First-principles data

Q: What does r2SCAN+rVV10 with HSE06 band edges give for 1L-α-In₂Se₃ (octahedral In down) supported on Ti (0001) (remark: the sheet didn't stay whole; this method failed a lab check: a barrier's change between two contacts, against spectra)?
A: The electron barrier is 0.597 eV and the hole barrier is 0.941 eV.

Task: estimate the r2SCAN meta-GGA result for P in place of Si at the interface of Ti(0001) on 4H-SiC(0001) (3.05×10¹⁴ per cm²) (remark: the cell has a built-in field; a lone dopant may differ; an idealized interface; this method failed its lab check on Si and Ge).
Answer: electron barrier 0.61 eV and hole barrier 1.99 eV

Q: What does r2SCAN+rVV10 with HSE06 band edges give for cubic Na (110) on cubic GaSb (110) (remark: this method failed a lab check: a barrier's change between two metals on one substrate)?
A: The electron barrier is 0.612 eV and the hole barrier is 0.00192 eV.

Task: estimate the r2SCAN+rVV10 with HSE06 band edges result for Zr(0001) on Hf-ended SrHfO3(010) (orthorhombic perovskite structure).
Answer: electron barrier 1.40 eV

Q: What does r2SCAN with HSE06 band edges give for ScNiSi on diamond(001) (remark: this method failed its lab check)?
A: The electron barrier is 3.54 eV and the hole barrier is 1.76 eV.

Task: estimate the r2SCAN meta-GGA result for TiN(001)/Si(001) interface with W substituted for Ti (sheet concentration of 1.35×10¹⁴ atoms/cm²) (remark: an idealized interface; this method failed its lab check).
Answer: electron barrier 0.52 eV and hole barrier 0.26 eV

Task: estimate the r2SCAN+rVV10 with HSE06 band edges result for tetragonal La₂BiO₂ (103) on tetragonal KInTe₂ (211) (remark: this method failed a lab check: a barrier's change between two metals on one substrate).
Answer: electron barrier 0.24 eV and hole barrier 1.37 eV

Q: What does r2SCAN with HSE06 band edges give for VIr on Ge(110) (remark: this method failed its lab check)?
A: The electron barrier is 0.59 eV and the hole barrier is 0.06 eV.

Task: estimate the r2SCAN+rVV10 with HSE06 band edges result for P63/mmc Zn(0001) on P63mc GaN(10-10) (remark: this method failed a lab check: a barrier's change between two metals on one substrate).
Answer: electron barrier 1.10 eV and hole barrier 2.10 eV

Q: What does r2SCAN with HSE06 band edges give for Ta3Sn on N-terminated diamond(110) (remark: this method failed its lab check)?
A: The electron barrier is 2.75 eV and the hole barrier is 2.54 eV.

Q: What does r2SCAN+rVV10 with HSE06 band edges give for P63/mcm Hf5Al3N(10-10) on P213 ZrOS(110) (remark: this method failed a lab check: a barrier's change between two metals on one substrate)?
A: The electron barrier is 0.41 eV and the hole barrier is 3.07 eV.

Q: What does r2SCAN+rVV10 with HSE06 band edges give for rhombohedral Ti₈C₅ (0001) on hexagonal AlN (0001)A, coincidence cell 2 (remark: this method failed a lab check: a barrier's change between two metals on one substrate)?
A: The electron barrier is 2.86 eV and the hole barrier is 2.78 eV.

Q: What does r2SCAN+rVV10 with HSE06 band edges give for SrO-terminated cubic perovskite-type SrTiO₃ (001) covered by Fe (110)?
A: The electron barrier is 0.29 eV.

Q: What does r2SCAN+rVV10 with HSE06 band edges give for wurtzite-type ZnO (112̄0) covered by Au (001)?
A: The electron barrier is 0.54 eV.
In experiments on Au on ZnO, the Schottky barrier for electrons is 0.65 eV (300 K, n-type; average where reported values spread).

Task: estimate the r2SCAN+rVV10 with HSE06 band edges result for hexagonal AlB₂ (0001) on hexagonal MoSe₂ (0001) (remark: this method failed a lab check: a barrier's change between two metals on one substrate).
Answer: electron barrier 1.25 eV and hole barrier 0.15 eV

Task: estimate the r2SCAN with HSE06 band edges result for a film of ScAu on AlN (101̄0) (remark: this method failed its lab check).
Answer: electron barrier 2.85 eV and hole barrier 2.76 eV

Task: estimate the r2SCAN+rVV10 with HSE06 band edges result for cubic SrMg (100) on tetragonal Ba₂SnO₄ (001) (remark: this method failed a lab check: a barrier's change between two metals on one substrate).
Answer: electron barrier 0.176 eV and hole barrier 4.25 eV

Task: estimate the r2SCAN+rVV10 with HSE06 band edges result for Fm-3m Co(100) on Cmcm CaSO4(010) (remark: this method failed a lab check: a barrier's change between two metals on one substrate).
Answer: electron barrier 3.28 eV and hole barrier 4.94 eV

Task: estimate the r2SCAN+rVV10 with HSE06 band edges result for P4/mmm CoPt(100) on R-3m MgAl2Se4(0001) (remark: this method failed a lab check: a barrier's change between two metals on one substrate).
Answer: electron barrier 0.486 eV and hole barrier 1.47 eV

Task: estimate the r2SCAN+rVV10 with HSE06 band edges result for Ir(001) on HfO2(111) (baddeleyite structure).
Answer: electron barrier 2.33 eV

Task: estimate the r2SCAN+rVV10 with HSE06 band edges result for hexagonal NbSe₂ (0001) on tetragonal BaTiO₃ (100) (remark: this method failed a lab check: a barrier's change between two metals on one substrate).
Answer: electron barrier 2.65 eV and hole barrier 0.635 eV

Task: estimate the r2SCAN+rVV10 with HSE06 band edges result for cubic CoSi₂ (111) on monoclinic ScAl₃N₄ (010) [wurtzite (11-20)] (remark: this method failed a lab check: a barrier's change between two metals on one substrate).
Answer: electron barrier 1.87 eV and hole barrier 3.17 eV

Task: estimate the r2SCAN+rVV10 with HSE06 band edges result for cubic Ni₃Si (100) on tetragonal ZnAl₂Se₄ (001) (remark: this method failed a lab check: a barrier's change between two metals on one substrate).
Answer: electron barrier 0.94 eV and hole barrier 2.29 eV

Task: estimate the r2SCAN+rVV10 with HSE06 band edges result for cubic LaCd (111) on orthorhombic BiVO₄ (010) (remark: this method failed a lab check: a barrier's change between two metals on one substrate).
Answer: electron barrier 0.286 eV and hole barrier 3.26 eV